Calculated properties

1. NdRu2Ge2 (I4/mmm): DFT-r2SCAN shear modulus 70.2 GPa, Young's modulus 180 GPa, Poisson ratio 0.28, mass density 8.93 g/cm³, modulus of hydrostatic compression 135 GPa, universal anisotropy 0.14
2. Bi2Mo3O12 (P21/c), interstitial Bi: r2SCAN with HSE06 band edges (remark: further charges may be stable) charge-state transition level (3+/2+) referenced to the VBM 2.70 eV, charge-state transition level (3+/2+) under the CBM 0.99 eV, charge-state transition level (2+/+) referenced to the VBM 3.32 eV, charge-state transition level (2+/+) under the CBM 0.36 eV
3. AgCu8 (I4/mmm): DFT (LDA) (remark: doubtful: it includes the strain energy of another functional's geometry) ΔH$_f$ 0.07 eV per atom
4. Ge$_6$SSe$_4$Te (P1, #1): DFT-PBEsol lattice constant a 3.937 Å, b lattice parameter 6.819 Å, c-axis length 10.72 Å
5. CaLaGa3OS6 (P21): DFT-r2SCAN shear modulus 31.1 GPa, Young's modulus 79.7 GPa, Poisson ratio 0.28, mass density 3.76 g/cm³, modulus of hydrostatic compression 60.8 GPa, universal anisotropy 0.12
6. AgPd$_2$AuO$_4$ (P2/m, #10): DFT-r2SCAN Im ε$_{inter}$ at ħω = 3 eV 7.8, Im ε$_{inter}$ at ħω = 5 eV 6.7
7. Mg$_4$Pd$_2$Ag$_3$(10$\bar{1}$0) slab (P$\bar{3}$m1, #164), 7.8 Å thick film: DFT-PBEsol γ$_{surf}$ 1.27 J m⁻²
8. Y$_3$Au$_2$Zn$_3$ (Cmcm, #63): DFT-r2SCAN bare plasma frequency ω$_{pl}$ 3.10 eV, r.m.s. Fermi speed 3.20 ×10⁵ m/s, resistivity–mean free path product (ρλ) 18.2 ×10⁻¹⁶ Ω m², lowest free-carrier plasma energy 2.51 eV, maximum plasma energy ħω_p 3.93 eV, product of resistivity and electron mean free path along the most favourable axis 12.4 ×10⁻¹⁶ Ω m²
9. Sb6O5F8 (P1): r2SCAN+rVV10 E above hull 56 meV per atom, cohesive energy E$_c$ 4.02 eV per atom, mass density 4.98 g/cm³, formation enthalpy with spin-orbit coupling -1.999 eV per atom
10. K2NpTaO6 (Fm-3m): DFT-HSE06 calculated lowest direct bandgap 2.67 eV
11. RbPSe$_6$ (Pca2$_1$, #29): revPBE (remark: it relaxed far from the starting structure) ΔH$_f$ -0.33 eV per atom
12. Sm(SeO$_3$)Cl (Pnma, #62): DFT-r2SCAN (remark: 4f levels left out) hydrostatic pressure coefficient of the energy gap -52.8 meV/GPa, calculated volume deformation potential of the band gap a$_V$ 1.56 eV, modulus of hydrostatic compression 29.5 GPa
13. Mo$_3$Co (Pm$\bar{3}$n, #223): DFT-HSE06 (remark: doubtful) frequency of the lowest Γ-point optical mode (negative values denote imaginary frequencies) -200.4 1/cm
14. La$_2$Si$_2$O$_7$(012) slab (P2$_1$/m, #11): DFT-r2SCAN γ$_{surf}$ 0.97 J m⁻²
15. Hg2UF6 (P-31m): r2SCAN+rVV10 ħω_p (intraband, unscreened) 2.89 eV, minimum unscreened plasma energy over polarizations 0.19 eV, position of the lowest plasmon resonance 1.65 eV, width of the transparent window on the high-energy side of the plasmon 0.86 eV, solar-weighted absorptance of an optically thick sample 67 %, luminous transmittance of a 10 nm thick film 93 %
16. Y$_6$ZnIn$_2$ (P$\bar{6}$2m, #189): DFT-r2SCAN In NQCC (absolute value) 329 MHz, highest nuclear quadrupole resonance frequency of indium 54.8 MHz
17. Cs$_2$NiP$_2$S$_6$ (P2$_1$/c, #14): r2SCAN+rVV10 and HSE06 vibrational frequency with the highest IR intensity 612 1/cm, intensity of the strongest infrared line 1196 km/mol, summed IR intensity ΣI_IR 2650 km/mol, highest infrared-active longitudinal optical mode frequency 653 1/cm
18. HfFeAs (P4/nmm, #129): DFT-r2SCAN EFG tensor eigenvalue V$_{zz}$ for As 5.31 ×10²¹ V/m², η of the EFG at As 0.00, As NQCC (absolute value) 40.0 MHz, highest nuclear quadrupole resonance frequency of arsenic 20.0 MHz
19. BaNiSn$_3$ (I4mm, #107): DFT-r2SCAN frequency of the lowest Γ-point optical mode (negative values denote imaginary frequencies) 77.30 1/cm
20. W$_{0.5}$Mo$_{0.5}$Te$_2$/WS$_2$ vdW heterojunction: HSE06 with r2SCAN's spin-orbit shift calculated band gap E$_g$ of the bottom layer 2.044 eV, calculated band gap E$_g$ of the top layer 1.286 eV
21. AgF (P21/m): DFT-r2SCAN real permittivity ε′ at 633 nm 5.3, imaginary part of the dielectric function at 633 nm 1.5
22. NaKSeS (P3m1, #156): DFT-HSE06 ΔH$_f$ -0.88 eV per atom
23. RbBiCuCl$_6$ (C2, #5): r2SCAN+rVV10 shifted to the HSE06 gap n(0) 1.82, optical permittivity ε$_{opt}$ 3.32, refractive index n (λ = 589 nm) 1.88, static electronic birefringence 0.098, refractive-index anisotropy at 589 nm 0.117, photon energy at which the direct absorption coefficient reaches 1 μm⁻¹ 2.55 eV
24. Mg8NiIr2 (C2/m): DFT-r2SCAN wavelength at the reflectance minimum 460 nm, minimum reflectance of the dip 54 %